First-principles data

orthorhombic MoWO5 (space group Amm2) by vdW-DF → volume of the conventional unit cell 192.9 Å³, number of atoms in the cell 14
trigonal lanthanum scandate (space group P3m1) by DFT (PBE) → volume of the conventional unit cell 70.89 Å³, number of atoms in the cell 5
tetragonal ZrNi2In5 (space group I4/mmm) by vdW-DF2 → unit cell volume 340.3 Å³, number of formula units Z 2
tetragonal MoNi6In (space group P4/mmm) by DFT (PBEsol) → conventional cell volume (8 atoms) 95.59 Å³, volume per atom 11.95 Å³
RuNiAl2 (space group P4/mmm) by DFT (PBEsol) → unit cell volume 50.10 Å³, number of formula units Z 1
InSbSe3 (space group Pnma) by HSE06+D3 → cell volume V 510.8 Å³, number of atoms in the cell 20, volume per atom 25.54 Å³
Sb3Al2N5 (space group I-4m2) by DFT (PBEsol) → unit-cell volume (Z = 2) 292.0 Å³
Ba2OsRhO6 (space group R-3) by r2SCAN meta-GGA → unit-cell volume (hexagonal axes) 395.9 Å³, number of formula units Z 3
HfScAl (space group P63/mmc) by MACE-MPA-0 (machine-learned potential) → conventional cell volume 122.3 Å³, number of formula units Z 2, volume per atom 20.38 Å³
KHfBr3 (space group P63/mmc) by DFT (PBEsol) → unit cell volume 291.1 Å³, number of atoms in the cell 10, volume per atom 29.11 Å³
trigonal Ti3STe5 (space group P3m1) by rev-vdW-DF2 → cell volume V (Z = 1) 228.2 Å³, volume per atom 25.35 Å³
CaGeSe2O8 (space group R-3m) by MACE-MPA-0 (machine-learned potential) → unit cell volume (hexagonal axes, Z = 3) 519.6 Å³
SrPbFeBiO6 (space group F-43m) by SCAN (remark: not the ground state) → conventional cell volume (Z = 4) 541.3 Å³
tetragonal Ag15InGa4 (space group P4/mmm) by r2SCAN meta-GGA → volume of the unit cell 344.4 Å³, number of formula units Z 1
VCo3B2 (space group P6/mmm) by HSE06 hybrid DFT → unit-cell volume 54.89 Å³, number of formula units Z 1
rhombohedral Sn3Ge4 (space group R-3m) by DFT (PBEsol) → unit-cell volume (hexagonal axes) 1167 Å³, number of atoms in the cell 42
cubic Sr2ZrAlO6 (space group Fm-3m) by SCAN → unit cell volume 497.0 Å³, number of atoms in the cell 40, volume per atom 12.43 Å³
tetragonal TlAgAl2F8 (space group I4/mmm) by SevenNet-l3i5 (machine-learned potential) → cell volume V 337.9 Å³, number of formula units Z 2
tetragonal Pd3Pt5Au4 (space group P4/mmm) by r2SCAN meta-GGA → unit cell volume (Z = 1) 190.9 Å³
rhombohedral Hf2Ti2NbN5 (space group R3m) by DFT (PBE) → unit-cell volume (hexagonal axes, Z = 3) 320.6 Å³
Al2Ga2SbAs3 (space group R3m) by SevenNet-0+D3(BJ) (machine-learned potential) → volume of the conventional unit cell (hexagonal axes, 24 atoms) 582.6 Å³, volume per atom 24.28 Å³
Sb2Se3 (space group Pnma) by DFT-LDA → unit cell volume 522.7 Å³, number of atoms in the cell 20
monoclinic SnGe5Si (space group C2) by r2SCAN meta-GGA → cell volume V 668.4 Å³, number of formula units Z 4, volume per atom 23.87 Å³
SnAs2S (space group Pmn21) by r²SCAN+rVV10 → unit cell volume (Z = 2) 192.2 Å³, volume per atom 24.03 Å³
monoclinic Zn2GaO3(NO3) (space group P2_1/c) by r²SCAN+rVV10 → unit cell volume (Z = 4) 456.4 Å³, volume per atom 11.41 Å³
trigonal InBN2 (space group P3m1) by r2SCAN meta-GGA → cell volume (Z = 1) 42.24 Å³
hexagonal CsKMg2Cl6 (space group P-6m2) by r²SCAN+rVV10 → unit cell volume 262.3 Å³, number of formula units Z 1
rhombohedral MgLu2SiO6 (space group R-3) by r2SCAN meta-GGA → cell volume V (hexagonal axes) 302.5 Å³, number of atoms in the cell 30, volume per atom 10.08 Å³
AgBiTe2 (space group Fd-3m) by r²SCAN+rVV10 → conventional cell volume (Z = 16) 1859 Å³, volume per atom 29.04 Å³
NiGeSTe (space group R3m) by DFT (PBEsol) → conventional cell volume (hexagonal axes) 216.1 Å³, number of formula units Z 3
cubic Ta3Sn (space group Pm-3n) by r2SCAN meta-GGA → unit cell volume 148.8 Å³, number of formula units Z 2
orthorhombic Lu2MnCo2 (space group Immm) by r2SCAN meta-GGA → unit-cell volume (10 atoms) 174.7 Å³